r2SCAN+rVV10 gives Fe(C3H6O)2(SCN)2 (space group P-1, no. 2) a volume magnetization μ_0M of 0.16 T. r2SCAN+U gives NpNaO3 (space group Cc, no. 9) a volume magnetization μ_0M of 0.32 T. r2SCAN+rVV10 predicts that CeTlP2S7 (space group P21/c, no. 14) has a volume magnetization μ_0M of 0.043 T. r2SCAN meta-GGA gives LiTiCoH6 (space group F-43m) a volume magnetization μ_0M of 0.39 T.